Computed values

Nb4CuSi (No. 124)
functional: r²SCAN
superconducting gap: 0.65 meV
gap spread: 44 %
London penetration depth: 79 nm
coherence length: 52 nm
Sommerfeld coefficient with phonon enhancement: 21 mJ/(K² mol of formula units)
states of both spins at Fermi level: 0.88 per eV per atom

BaAuAl2 (No. 63)
functional: r²SCAN
superconducting gap: 0.039 meV
London penetration depth: 57 nm
coherence length: 2400 nm
Sommerfeld coefficient with phonon enhancement: 5.5 mJ/(K² mol of formula units)
states of both spins at Fermi level: 0.42 per eV per atom
plasma energy: 4.1 eV

CaMg2Zn9 (R-3m)
functional: r²SCAN
superconducting gap: 0.016 meV
London penetration depth: 44 nm
coherence length: 7400 nm
Sommerfeld coefficient with phonon enhancement: 10 mJ/(K² mol of formula units)
states of both spins at Fermi level: 0.27 per eV per atom
plasma energy: 5.2 eV

Ti4As3 (No. 220)
functional: r²SCAN
superconducting gap: 1.2 meV
gap spread: 19 %
London penetration depth: 99 nm
coherence length: 23 nm
Sommerfeld coefficient with phonon enhancement: 24 mJ/(K² mol of formula units)
states of both spins at Fermi level: 0.81 per eV per atom

Ba3Ga4Si2 (No. 12)
functional: r²SCAN
superconducting gap: 0.40 meV
gap spread: 31 %
London penetration depth: 100 nm
coherence length: 110 nm
Sommerfeld coefficient with phonon enhancement: 16 mJ/(K² mol of formula units)
states of both spins at Fermi level: 0.46 per eV per atom

La3Ir2B2N3 (No. 139)
functional: r²SCAN
superconducting gap: 0.12 meV
gap spread: 120 %
London penetration depth: 73 nm
coherence length: 580 nm
Sommerfeld coefficient with phonon enhancement: 8.3 mJ/(K² mol of formula units)
states of both spins at Fermi level: 0.24 per eV per atom

CaLaCu4 (No. 71)
functional: r²SCAN
superconducting gap: 0.066 meV
London penetration depth: 54 nm
coherence length: 1100 nm
Sommerfeld coefficient with phonon enhancement: 13 mJ/(K² mol of formula units)
states of both spins at Fermi level: 0.62 per eV per atom
plasma energy: 4.4 eV

NbS (No. 187)
functional: r²SCAN
superconducting gap: 0.62 meV
gap spread: 76 %
London penetration depth: 41 nm
coherence length: 130 nm
Sommerfeld coefficient with phonon enhancement: 4.8 mJ/(K² mol of formula units)
states of both spins at Fermi level: 0.64 per eV per atom

Hf3Ge2 (No. 127)
functional: PBEsol+SOC
superconducting gap: 0.035 meV
London penetration depth: 68 nm
coherence length: 1500 nm
Sommerfeld coefficient with phonon enhancement: 12 mJ/(K² mol of formula units)
states of both spins at Fermi level: 0.71 per eV per atom
plasma energy: 3.4 eV

Y2Cu2Te (No. 187)
functional: PBEsol+SOC
superconducting gap: 0.025 meV
London penetration depth: 71 nm
coherence length: 2200 nm
Sommerfeld coefficient with phonon enhancement: 11 mJ/(K² mol of formula units)
states of both spins at Fermi level: 0.69 per eV per atom
plasma energy: 3.3 eV

La3Sn7 (No. 65)
functional: r²SCAN
superconducting gap: 0.35 meV
gap spread: 85 %
London penetration depth: 79 nm
coherence length: 170 nm
Sommerfeld coefficient with phonon enhancement: 20 mJ/(K² mol of formula units)
states of both spins at Fermi level: 0.44 per eV per atom

LaPd (Cmcm)
functional: r²SCAN
superconducting gap: 0.058 meV
London penetration depth: 49 nm
coherence length: 1400 nm
Sommerfeld coefficient with phonon enhancement: 4.8 mJ/(K² mol of formula units)
states of both spins at Fermi level: 0.69 per eV per atom
plasma energy: 4.8 eV

SnP (I4mm)
functional: r²SCAN
superconducting gap: 0.024 meV
London penetration depth: 31 nm
coherence length: 8700 nm
Sommerfeld coefficient with phonon enhancement: 1.6 mJ/(K² mol of formula units)
states of both spins at Fermi level: 0.24 per eV per atom
plasma energy: 7.4 eV

super-Cmcm InSb
functional: PBEsol+SOC
superconducting gap: 0.20 meV
gap spread: 31 %
London penetration depth: 43 nm
coherence length: 650 nm
Sommerfeld coefficient with phonon enhancement: 2.6 mJ/(K² mol of formula units)
states of both spins at Fermi level: 0.35 per eV per atom

BaCuIn2Sn (I4mm)
functional: PBEsol+SOC
superconducting gap: 0.029 meV
London penetration depth: 50 nm
coherence length: 3800 nm
Sommerfeld coefficient with phonon enhancement: 6.6 mJ/(K² mol of formula units)
states of both spins at Fermi level: 0.40 per eV per atom
plasma energy: 4.7 eV

Y2AlSi2 (No. 71)
functional: r²SCAN
superconducting gap: 0.052 meV
London penetration depth: 58 nm
coherence length: 1500 nm
Sommerfeld coefficient with phonon enhancement: 7.8 mJ/(K² mol of formula units)
states of both spins at Fermi level: 0.48 per eV per atom
plasma energy: 4.0 eV

B2 MgAu (Pm-3m)
functional: PBEsol+SOC
superconducting gap: 0.033 meV
London penetration depth: 27 nm
coherence length: 5900 nm
Sommerfeld coefficient with phonon enhancement: 1.9 mJ/(K² mol of formula units)
states of both spins at Fermi level: 0.28 per eV per atom
plasma energy: 8.6 eV

Nb3Ge2 (No. 127)
functional: r²SCAN
superconducting gap: 1.4 meV
gap spread: 41 %
London penetration depth: 73 nm
coherence length: 30 nm
Sommerfeld coefficient with phonon enhancement: 15 mJ/(K² mol of formula units)
states of both spins at Fermi level: 0.66 per eV per atom

AgZnAl2 (No. 166)
functional: r²SCAN
superconducting gap: 0.039 meV
London penetration depth: 31 nm
coherence length: 4400 nm
Sommerfeld coefficient with phonon enhancement: 3.5 mJ/(K² mol of formula units)
states of both spins at Fermi level: 0.26 per eV per atom
plasma energy: 7.5 eV